First-principles data

| formula | symmetry | theory | result | measured |
|---|---|---|---|---|
| monoclinic K2CdCrCl6 | P21/c | r²SCAN+U+rVV10 | hull distance 25 meV/atom; ρ_calc 3.02 g/cc | - |
| monoclinic Rb2H4TeO6 | C2/c | r²SCAN+rVV10 | hull distance 0.0 meV/atom; E_coh 3.73 eV per atom; ρ_calc 3.69 g/cc; formation enthalpy with spin-orbit coupling -1.374 eV per atom | - |
| tetragonal Rb2KCrF6 | I4/m | r²SCAN+U | hull distance 0.0 meV/atom; ρ_calc 3.73 g/cc | - |
| hexagonal MoSeS (molybdenum sulfoselenide) | P-6m2 | r²SCAN+rVV10 | hull distance 13 meV/atom; E_coh 4.79 eV per atom; ρ_calc 5.93 g/cc | - |
| Mn3W(PO4)6 | R3 | r²SCAN+U | hull distance 10 meV/atom; ρ_calc 3.66 g/cc | - |
| tetragonal Mg3B7O13S | I-4c2 | r²SCAN | hull distance 43 meV/atom; E_coh 6.27 eV per atom; ρ_calc 2.95 g/cc | - |
| monoclinic CuGeO3 (copper metagermanate) | C2/m | r²SCAN+U+rVV10 | hull distance 77 meV/atom; ρ_calc 5.47 g/cc | CuGeO3 (Pmma): density 5.11 g/cm³ |
| trigonal Rb2Ti(PO4)2 | P-3 | r²SCAN | hull distance 1 meV/atom; E_coh 5.44 eV per atom; ρ_calc 3.27 g/cc | - |